Calculated properties

When FeGa2Sn in P4/nmm, No. 129 is calculated with r²SCAN, the unit cell volume (Z = 2) is 145.0 Å³ and the volume per atom is 18.13 Å³.
When Cu6AuSn in P-6m2 is calculated with PET-MAD-S 1.6 (machine-learned potential), the unit cell volume is 108.4 Å³ and the number of formula units Z is 1.